Simulation summary

Crystal; Symmetry; Theory; Remark; Maximum atom-resolved spin moment [Bohr magnetons]
MnBi2GeS6; R3; r2SCAN; "not the ground state; doubtful: the moment doesn't fit the electron count, so bands are partly filled on this k-mesh"; 3.444